Task: estimate the GGA-PBE result for TbCoGa in No. 62.
Answer: energy of formation -0.46 eV/atom

Q: What does GGA-PBEsol give for V$_{3}$NbN$_{4}$ in No. 221?
A: The energy of formation is -1.12 eV/atom.

Q: What does GGA-PBEsol give for zincblende copper(I) chloride (initial structure: zinc blende)?
A: The energy of formation is -0.41 eV/atom.
When CuCl (F-43m) is measured, the formation enthalpy is -136 kJ/mol, or -0.705 eV/atom (cubic).

Q: What does r2SCAN+rVV10 give for Li2BeZnSb2 in P-4m2?
A: The energy of formation is -0.38 eV/atom.

Q: What does GGA-PBE give for MnCo in P4/mmm?
A: The energy of formation is -0.07 eV/atom.

Task: estimate the r²SCAN result for La$_{2}$AuZn$_{2}$Si in No. 187.
Answer: energy of formation -0.66 eV/atom

Q: What does r²SCAN give for technetium trioxide in No. 47?
A: The energy of formation is -1.43 eV/atom.

Q: What does PET-MAD-S 1.6 (machine-learned potential) give for W$_{3}$Mo in No. 221?
A: The energy of formation is 0.55 eV/atom.

Task: estimate the r²SCAN result for ZnMn$_{2}$O$_{3}$ in No. 164.
Answer: energy of formation -1.75 eV/atom

Q: What does r²SCAN give for LuIrIn$_{5}$ in No. 107 (non-spin-polarized)?
A: The energy of formation is -0.33 eV/atom.

Q: What does r2SCAN+rVV10 give for Cs$_{2}$Eu$_{2}$OTe$_{2}$ in No. 139?
A: The energy of formation is -1.94 eV/atom.

Task: estimate the r²SCAN result for Sc$_{2}$FeAl in No. 225.
Answer: energy of formation -0.20 eV/atom

Task: estimate the HSE result for NaInS$_{2}$ in No. 166.
Answer: energy of formation -1.00 eV/atom

Q: What does r²SCAN give for BaPbF4 in R-3m?
A: The energy of formation is -3.36 eV/atom.

Q: What does r2SCAN+rVV10 give for Th$_{2}$Se$_{3}$S in No. 11?
A: The energy of formation is -2.14 eV/atom.

Q: What does r²SCAN give for RbBa3Bi4O12 in Im-3m?
A: The energy of formation is -1.83 eV/atom.

Task: estimate the r²SCAN result for LaCeSi2 in Pmc21.
Answer: energy of formation -0.77 eV/atom

Q: What does PBE0 give for potassium pentafluorotellurate in No. 107?
A: The energy of formation is -2.44 eV/atom.

Q: What does r2SCAN+rVV10 give for tantalum dioxide in No. 141?
A: The energy of formation is -2.83 eV/atom.

Q: What does r²SCAN give for ScHfOs$_{2}$ in No. 225?
A: The energy of formation is -0.61 eV/atom.

Q: What does r2SCAN+rVV10 give for cesium hexabromoselenate in No. 225?
A: The energy of formation is -1.11 eV/atom.

Task: estimate the r2SCAN+rVV10 result for KTiPSe5 in C2/m.
Answer: energy of formation -0.89 eV/atom

Task: estimate the r2SCAN+rVV10 result for AuO in No. 88.
Answer: energy of formation -0.01 eV/atom

Q: What does r²SCAN give for LiTaTeO$_{6}$ in No. 146?
A: The energy of formation is -2.08 eV/atom.